compound; symmetry; method; result
B1 Be3 Ta1; Pm-3m, cubic; r2SCAN meta-GGA; unit-cell volume (5 atoms) 49.15 Å³
Ga3 Hf1 Rh6 Zr2; Immm, orthorhombic; optPBE-vdW; "volume of the unit cell 380.9 Å³; number of formula units Z 2"
O8 Ti3 W1; Immm, orthorhombic; r2SCAN meta-GGA; "cell volume 256.4 Å³; number of atoms in the cell 24"
Ba1 K2 O4 Pt1; I-4m2, tetragonal; r2SCAN meta-GGA; conventional cell volume (16 atoms) 277.8 Å³